We ran DFT (PBEsol) on CaFeSb2 (P4/nmm) (at 3 GPa) and found that its change in volume is -5.087 %.
When ZrTiSn2Se2 (P4mm) (at 1 GPa) is calculated with DFT (r2SCAN), the change in volume is -1.000 %.